Computed values

r²SCAN+rVV10 gives tetragonal KMn2SbO in I4mm, No. 107 a net moment of 0.00 μB/formula unit. r²SCAN+rVV10 gives trigonal In2MoS2 in P3m1, No. 156 a net moment of 0.00 μB/formula unit.